Formula & Symmetry & System & Theory & Result \\
\hline
hexagonal YMgAg & P$\bar{6}$2m & (10$\bar{1}$0) surface, top layer Ag, then Y & r²SCAN & work function Φ 3.52 eV \\
monoclinic K$_6$H$_2$ICl$_3$ & C2/m & - & r2SCAN+rVV10 & nearest-neighbour K–H distance 2.91 angstrom; nearest-neighbour K–Cl distance 3.00 angstrom; nearest-neighbour K–I distance 3.30 angstrom \\